Task: estimate the DFT (r2SCAN) result for the Ti-Nb-Zn compound TiNbZn6 [P4/mmm].
Answer: maximum ρλ over the transport axes 23.2 ×10⁻¹⁶ Ω m²

Q: What does MACE-MPA-0 (machine-learned potential) give for Ba2Sr2AsSbBr2 [P2/m] (remark: without LO-TO splitting)?
A: The highest phonon wavenumber at q = 0 (without LO–TO splitting) is 138 cm⁻¹.

Q: What does DFT (r2SCAN) give for ZrPd6Sn [P4/mmm]?
A: The calculated E_gap with SO coupling is 0.00 eV.

Task: estimate the DFT (r2SCAN) result for YIn [P4/mmm].
Answer: relative change in magnetic moment per unit volumetric strain, (dM/M)/(dV/V) -0.12 and bulk modulus −V(∂P/∂V) 60.3 GPa

Q: What does RPA@r2SCAN give for the cobalt palladium arsenide CoPdAs [F-43m]?
A: The total energy with respect to the P4/nmm structure is 215.9 meV atom⁻¹.

Task: estimate the r2SCAN+U and HSE06 result for the calcium scandium molybdenum oxide CaScMo2O8 [I-4].
Answer: electronic part of the relative permittivity (εel) 4.61, phonon contribution to the static permittivity 14.9, refraction index 2.15, birefringence δ 0.047, reflectance R (hν < Eg) 0.133 and electronic polarizability 18.5 Å³ per formula unit

Q: What does DFT (r2SCAN) give for La2NF [R-3m]?
A: The VLT (10 nm film) is 68 %, the hyperbolic spectral bandwidth Δ(ħω) is 0.06 eV and the average interband ε₂ between 800 and 2500 nm is 26.

Task: estimate the DFT (r2SCAN) result for the yttrium hafnium zirconium nitride YHfZr2N4 [R3m].
Answer: VLT (10 nm film) 76 %, hyperbolic spectral bandwidth Δ(ħω) 0.00 eV and average interband ε₂ between 800 and 2500 nm 17

Task: estimate the DFT (r2SCAN) result for the uranium cobalt silicide U2Co3Si [P63/mmc] (+3.6% biaxial strain in the (0001) plane).
Answer: density of states N(E) averaged over approximately EF ± 0.4 eV 1.005 states/eV per atom, spin polarization near the Fermi level 23.36 % and maximum site-projected spin moment 1.180 μB

Task: estimate the r2SCAN+rVV10 result for NaBaH [P4/nmm].
Answer: E_coh per atom 2.23 eV atom⁻¹ and theoretical density 2.62 g cm⁻³

Task: estimate the PET-OMat-S (machine-learned potential) result for V_S^{0} (site 3 of 4) in mercury zinc sulfide HgZn2S3 [Pmm2] (48-atom cell, from the pure elements).
Answer: formation enthalpy 1.64 eV

Q: What does DFT (r2SCAN) give for the Ca-Y-Cu compound CaYCu4 [Imm2]?
A: The Ca 3d partial density of states at the Fermi level per eV per Ca atom is 0.43, the Y 4d partial density of states at the Fermi level per eV per Y atom is 1.03 and the Cu 3d partial density of states at the Fermi level per eV per Cu atom is 0.070.

Task: estimate the HSEsol result for BS [Fmm2] (on the lattice of BSe).
Answer: threshold energy for strong absorption (10 per micrometer) 3.900 eV, reflectance at 589 nm 17.25 %, 589 nm refractive index 2.421, imaginary part of the refractive index at 589 nm 0.000, 193 nm refractive index 3.789 and imaginary part of the refractive index at 193 nm 1.180

Q: What does DFT (r2SCAN) give for LiSr3SbO6 [R-3c]?
A: The electron effective mass m* is 0.43 m_0.

Task: estimate the hybrid DFT (HSE06) result for Be2HgSSe2 [Cmc21] (remark: without LO-TO splitting).
Answer: highest phonon wavenumber at q = 0 (without LO–TO splitting) 532 cm⁻¹

Task: estimate the DFT (r2SCAN) result for CaMg3Ga2 [Immm].
Answer: colour parameter L* 85, a* coordinate in CIELAB color space 0.00, CIELAB b* (+ yellow, − blue) 0.00 and chroma (C*ab) 0.00